DFT results

| Compound | Symmetry | System | Theory | Result |
|---|---|---|---|---|
| SrMg3TiN4 | I41/a | Mg vacancy, site 16f at 0.02 0.41 0.56 | r²SCAN with HSE06 band edges | (-/2-) CTL above the VBM 1.08 eV; (-/2-) CTL below the CBM 2.51 eV |
| Rh2CrGa | Fm-3m | - | DFT (r2SCAN) | interband ε2 at 0.5 eV 26; interband ε2 at 0.75 eV 26; interband ε2 at 1 eV 34; interband ε2 at 1.25 eV 30; interband ε2 at 1.5 eV 34; interband ε2 at 2 eV 29 |